{"compound": "BeFe/a-SiO2 stack", "method": "DFT (r2SCAN)", "remark": "a learned potential made the glass", "effective gate work function φm,eff [eV]": 3.91, "electrode work function (WF) after interface cleavage [eV]": 4.28, "unrelaxed interfacial separation energy per unit area [J m-2]": 1.02}
{"compound": "largely disordered HfPb/a-Al2O3 stack, with 4.5 interfacial O atoms per nm²", "method": "DFT (r2SCAN)", "remark": "a learned potential made the glass; this method failed its lab check", "effective gate work function φm,eff [eV]": 3.882}
{"compound": "crystalline Pt3Ta/a-HfO2 stack", "method": "DFT (r2SCAN)", "remark": "a learned potential made the glass; this method failed its lab check", "effective gate work function φm,eff [eV]": 4.645}
{"compound": "crystalline NbTiC2/a-HfO2 stack", "method": "DFT (r2SCAN)", "remark": "a learned potential made the glass; this method failed its lab check", "effective gate work function φm,eff [eV]": 4.171}
{"compound": "Ag/a-HfSiO4 stack", "method": "DFT (r2SCAN)", "remark": "a learned potential made the glass; this method failed a lab check: effective work function on HfO₂", "effective gate work function φm,eff [eV]": 4.17}
{"compound": "OsRu/a-HfSiO4 stack", "method": "DFT (r2SCAN)", "remark": "a learned potential made the glass; this method failed a lab check: effective work function on HfO₂", "effective gate work function φm,eff [eV]": 4.661}
{"compound": "NbY/a-ZrO2 stack", "method": "DFT (r2SCAN)", "remark": "a learned potential made the glass; this method failed a lab check: effective work function on HfO₂", "effective gate work function φm,eff [eV]": 3.61}
{"compound": "NbTl on amorphous Al2O3", "method": "DFT (r2SCAN)", "remark": "a learned potential made the glass; this method failed a lab check: effective work function on HfO₂", "effective gate work function φm,eff [eV]": 4.290}
{"compound": "crystalline Tc/a-Al2O3 stack, with 2 interfacial O atoms per nm²", "method": "DFT (r2SCAN)", "remark": "a learned potential made the glass; this method failed its lab check", "effective gate work function φm,eff [eV]": 4.701}
{"compound": "crystalline MoTc on amorphous HfO2", "method": "DFT (r2SCAN)", "remark": "a learned potential made the glass; this method failed its lab check", "effective gate work function φm,eff [eV]": 4.040}